Calculated properties

Compound & Space group & System & Functional & Remark & Result \\
\hline
ScMg3Ir8 & P3m1 & - & r2SCAN & - & interband contribution to ε_2 at 3 eV 16; interband contribution to ε_2 at 5 eV 7.9 \\
BaPtAuAl5 & Imm2 & - & r2SCAN & - & electron occupation of the 5p subshell per barium atom 5.9; occupied Ba 5p band center relative to the Fermi level -13.47 eV; electron occupation of the 5d subshell per platinum atom 9.1; occupied Pt 5d band center relative to the Fermi level -4.47 eV; electron occupation of the 5d subshell per gold atom 9.5; occupied Au 5d band center relative to the Fermi level -6.22 eV \\
Cr3FeAl2 & P4mm & - & r2SCAN & - & Fe magnetic moment 2.75 μB \\
C12H16AgClN4O6 & P-421c & - & r²SCAN+rVV10 shifted to the HSE06 gap & - & real part of the refractive index at 589 nm with the electric field perpendicular to c 1.58; n (E ∥ c, λ = 589 nm) 1.65 \\
hawleyite (cadmium sulphide) & - & Fe interstitial, in the growth that favours it most & r²SCAN with HSE06 band edges & further charges may be stable & energy of defect formation with the Fermi level at the gap centre 0.98 eV \\
Rb2K6Au2O & P-31m & - & r2SCAN & - & electron occupation of the 2p subshell per oxygen atom 5.4; occupied O 2p band center relative to the Fermi level -2.16 eV \\
SrMnRhO6 & P312 & - & r2SCAN & - & average net Bader charge per Sr atom 1.71 e; average net Bader charge per Mn atom 2.01 e; average net Bader charge per Rh atom 1.96 e; average net Bader charge per O atom -0.95 e \\
HgSbP & P3m1 & - & r²SCAN+rVV10 & - & Drude plasma frequency 5.54 eV; √⟨v_F²⟩ 10.6 ×10⁵ m/s; resistivity–mean free path product (ρλ) 17.7 ×10⁻¹⁶ Ω m²; minimum plasma frequency 5.24 eV; ħω_p (max) 6.09 eV; ρ_0λ along the best axis 15.4 ×10⁻¹⁶ Ω m² \\
BaNiZnBr6 & P312 & - & PBEsol & - & average electron effective mass 2.64 m0 \\
CaCu2O4 & I41/a & at 300 K & r2SCAN & - & κ_ph ∥ a 15 W m⁻¹ K⁻¹; b-direction phonon thermal conductivity k_ph 15 W m⁻¹ K⁻¹; phonon thermal conductivity parallel to c 20 W m⁻¹ K⁻¹ \\
CuUCl6 & Cm & - & r²SCAN+rVV10 & - & formation energy relative to the convex hull 1 meV per atom; cohesive energy 3.93 eV atom⁻¹; crystallographic density D_x 4.07 g cm⁻³; formation energy per atom including spin-orbit coupling -1.694 eV atom⁻¹ \\
BaY & Cmmm & - & r²SCAN+D3(BJ) & - & average volume per atom 42.2 Å³ per atom \\